Simulation summary

Calculations on rhombohedral CrP2Se6 [R3] with r2SCAN+rVV10 yield an elastic shear modulus of 12.6 GPa, an E-modulus of 31.9 GPa, a transverse contraction ratio of 0.27, a density of 4.47 g/cm^3, a bulk modulus (K) of 19.6 GPa and a Ranganathan–Ostoja-Starzewski anisotropy index of 2.3. With r2SCAN, we obtain for RhIn4 [P4/mmm] a formation enthalpy of -0.25 eV per atom. With r2SCAN, we obtain for the interface between BaPt and a-HfO2 (remark: a learned potential made the glass) a Φ_m of the separated electrode of 2.30 eV and an unrelaxed work of adhesion of 1.87 J/m². With r2SCAN, we obtain for tetragonal terbium nickel arsenide TbNi4As2 [P42/mnm] an ε′(633 nm) of -2.3 and an ε_2 at 633 nm of 15. With r2SCAN, we obtain for orthorhombic CdSbS2Cl [Pnma] (at 300 K) a median free path of the heat carriers of 9.4 nm, a κ-weighted median phonon speed of 1.8 km/s and a τ_median of heat-conducting phonons of 4.7 ps. With r2SCAN+rVV10, we obtain for orthorhombic La4SbTe3 [Cmmm] a 11 component of the elastic stiffness tensor in Voigt notation of 96.5 GPa, a 12 component of the elastic stiffness tensor in Voigt notation of 13.6 GPa, a 13 component of the elastic stiffness tensor in Voigt notation of 67.4 GPa, a 22 component of the elastic stiffness tensor in Voigt notation of 152 GPa, a 23 component of the elastic stiffness tensor in Voigt notation of 14.1 GPa and a 33 component of the elastic stiffness tensor in Voigt notation of 97.8 GPa. Calculations on Ti3Ni2Ga4 [C2/m] with r2SCAN yield a 46 component of the elastic stiffness tensor in Voigt notation of 2.1 GPa. Calculations on monoclinic C6H4ClNO3 [P21/c] with r2SCAN+rVV10 yield an occupation n_2p per N atom of 3.6, a N 2p-band center vs. VBM (occupied states) of -6.61 eV, an occupation n_3p per Cl atom of 5.0 and a Cl 3p-band center vs. VBM (occupied states) of -3.28 eV. Calculations on monoclinic francium thorium fluoride Fr3ThF7 [Cm] with r2SCAN yield an electron DOS effective mass of 0.51 m_e, a CB effective density of states at room temperature of 9e+18 cm⁻³, an energy offset of the second conduction band from the first of 1.31 eV, a m_h* of 16 m_e, a m_h* (DOS) of 15 m_e and a N_V (300 K) of 1.4e+21 cm⁻³. With r2SCAN, we obtain for NiAs-type PtSn an unscreened free-carrier plasma energy ħω_p of 7.44 eV, a minimum unscreened ħω_p over polarizations of 5.89 eV, a ħω of the lowest plasmon of 15.00 eV, a plasmonic figure of merit −ε′/ε″ at 633 nm of 0.71 and an opaque-surface solar absorptance α_sol of 34 %. With r2SCAN+rVV10, we obtain for monoclinic In6SnBi2 intermetallic [C2/m] a density of 8.00 g/cm^3. Calculations on monoclinic magnesium tantalum palladium antimonide Mg2TaPd3Sb3 [Cc] with r2SCAN yield a formation enthalpy of -0.56 eV per atom.